First-principles data

r2SCAN run on YScRuPd (F-43m), 99Ru Mössbauer spectrum finished: Ru isomer shift relative to Ru metal = -0.05 mm/s, ruthenium nuclear quadrupole coupling e²Qq = 0.00 mm/s
r2SCAN run on rhombohedral YRuF6 (R-3), 99Ru Mössbauer effect finished: Ru isomer shift relative to Ru metal = -0.78 mm/s, ruthenium nuclear quadrupole coupling e²Qq = 1.61 mm/s, EFG Vzz (Ru) = 20.7 ×10²¹ V/m², quadrupole asymmetry parameter for ruthenium = 0.00
r2SCAN run on orthorhombic Li2AgRuF8 (Cmmm), 99Ru Mössbauer effect finished: Ru isomer shift relative to Ru metal = -0.23 mm/s, ruthenium nuclear quadrupole coupling e²Qq = 0.86 mm/s, EFG Vzz (Ru) = 11.1 ×10²¹ V/m², quadrupole asymmetry parameter for ruthenium = 0.16
r2SCAN run on TaNbRuRh (I-4m2), 99Ru Mössbauer spectrum finished: Ru isomer shift relative to Ru metal = 0.06 mm/s, ruthenium nuclear quadrupole coupling e²Qq = 0.20 mm/s, EFG Vzz (Ru) = 2.61 ×10²¹ V/m², quadrupole asymmetry parameter for ruthenium = 0.00